Computed values

[r²SCAN] Sr2CrN3 (space group No. 63): Vzz(Sr) = 5.25 ×10²¹ V/m², EFG asymmetry (Sr) = 0.55, Sr NQCC (absolute value) = 38.7 MHz, maximum strontium nuclear quadrupole resonance (NQR) frequency = 6.29 MHz
[r2SCAN+rVV10] RbCd4AsP2 (space group No. 166): ratio of bulk modulus to shear modulus = 1.84, compressional wave velocity = 3.78 km/s, shear wave velocity = 2.12 km/s, average sound velocity = 2.36 km/s, Debye temperature = 239 K, glass limit of κ_lat = 0.52 W/(m K)
[r²SCAN] Ti2TaRu (space group No. 123): free-carrier plasma frequency = 5.06 eV, root mean square (RMS) electron velocity on the Fermi surface = 4.13 ×10⁵ m/s, λ × ρ0 = 8.73 ×10⁻¹⁶ Ω m², lowest free-carrier plasma energy = 3.46 eV, maximum plasma frequency = 5.69 eV, resistivity scaling figure of merit ρλ for the best axis = 6.78 ×10⁻¹⁶ Ω m²
[r²SCAN] Sc8CP3Se3 (space group No. 166): position of the reflectivity dip = 690 nm, R_min at the reflectivity dip = 23 %
[r²SCAN] TlBr3 (space group No. 66): net magnetic moment μ = 0.00 Bohr magnetons per atom
[HSE06+D3(BJ)] Hf4SSeTe6 (space group Pm), neutral O interstitial, 24-atom cell, from the pure elements (remark: doubtful: it includes the strain energy of another functional's geometry): energy of formation = -3.97 eV
[SG4] LuZnSn2, (100)-cut slab, roughly 8 Å in thickness, outermost Lu sites occupied by Y: density of electronic states g(E) within roughly 0.2 eV on either side of the Fermi level = 0.593 states/eV per atom
[r2SCAN+rVV10 with HSE06 band edges] Mg2Cd2TeSe3 (space group C2), Li on Mg's site (remark: further charges may be stable): ZPL (e⁻ capture at q = 0) = 1.70 eV, relaxation energy for electron capture in charge state 0 = 0.47 eV, mean phonon energy ħω for electron capture at q = 0 = 22 meV, lower bound to the Huang-Rhys S factor for electron capture at a centre in charge state 0 = 21.2, classical barrier height Eb for radiationless electron capture at defect charge 0 = 0.80 eV, luminescence peak if a centre of charge 0 captures an electron radiatively = 1.23 eV
[r²SCAN] NiSi0.5Ge0.5(010) contact on Si0.5Ge0.5(001) with P at the Ge or Si site of the interface, impurity sheet density 1.62×10¹⁴ cm⁻² (remark: an idealized interface; this method failed its lab check): n-type SBH = 0.52 eV, barrier height for hole injection from the contact = 0.08 eV
[MACE-MPA-0 (machine-learned potential)] VFeRhPt (space group Pmmm): Voigt–Reuss–Hill shear modulus = 124.0 GPa, E_VRH = 314.3 GPa, νH = 0.268, longitudinal sound velocity vl (polycrystalline) = 5.633 km/s, S-wave velocity of the polycrystalline material = 3.173 km/s, θD from elastic constants = 439.8 K
[HSE] MoSTe (space group No. 187), neutral sulfur-on-tellurium antisite (S_Te), periodic cell with 54 atoms: computed energy of the lowest unoccupied state relative to the highest occupied state = 0.042 eV
[r²SCAN] SrIrPd2Ga4 (space group R-3m): ΔHf = -0.58 eV atom⁻¹
[r2SCAN+rVV10] LaVO4(010) covered by Pt2Si(112): shortest distance across the interface = 1.69 Å, potential step due to the interface dipole = 0.83 eV
[r2SCAN+rVV10] GaAlSbAs (space group No. 160), for T = 600 K: a-axis phonon thermal conductivity κph = 12 W/(m K), lattice contribution to the b-axis thermal conductivity = 12 W/(m K), phonon thermal conductivity parallel to c = 12 W/(m K)
[HSE06+BSE] Sc4SiO8 (space group No. 12): EB of the lowest-lying direct exciton = 0.625 eV, lowest bright exciton energy = 4.817 eV, real part of the complex refractive index at 589 nm with excitonic effects = 2.052
[r²SCAN] Sr2Mg17 (space group No. 194): per-axis rms displacement of Sr atoms from equilibrium at 298 K = 0.120 Å, per-axis rms displacement of Mg atoms from equilibrium at 298 K = 0.124 Å
[r2SCAN+U] CeMoBO6 (space group No. 14): elastic tensor component C46 = -0.8 GPa
[r2SCAN+U] Li2CuFeO4 (space group No. 10): copper 3d occupation number per atom = 9.0, occupied Cu 3d band centre relative to the VBM = -5.06 eV, iron 3d occupation number per atom = 5.7, occupied Fe 3d band centre relative to the VBM = -5.70 eV, oxygen 2p occupation number per atom = 5.2, occupied O 2p band centre relative to the VBM = -2.89 eV
[r²SCAN] monoclinic wolframite ScNbO4, for T = 600 K: cubic anharmonic force as a percentage of the harmonic force at classical thermal displacements = 21, 4ph percentage of the scattering rate of heat-carrying modes = 8, percent of lattice heat conduction due to interband phonon tunneling = 19
[AM05] SbNO (space group P32) (remark: doubtful): average high-frequency dielectric constant = 5.029, directionally averaged long-wavelength refractive index = 2.243
[LDA] Ru2CoCuAl2 (101) (space group No. 123), 8.3-Å-thick slab: work function Φ = 4.26 eV
[r²SCAN] Y2ScRu3 (space group No. 65): ħω_p (intraband, unscreened) = 6.33 eV, lowest bare plasma energy over all polarisations = 6.15 eV, lowest bulk plasmon energy = 11.62 eV, solar absorptance of an opaque sample = 40 %, daylight transmission at 10 nm thickness = 37 %, hyperbolic spectral bandwidth Δ(ħω) = 0.00 eV
[r2SCAN+U] ZnFeGe2O6 (space group No. 14): energy above the ground-state hull = 29 meV atom⁻¹, ρ_calc = 5.11 g/cm^3
[rMS-RPBEl] Na2AcLuTe4 (space group No. 10): ΔHf = -1.35 eV atom⁻¹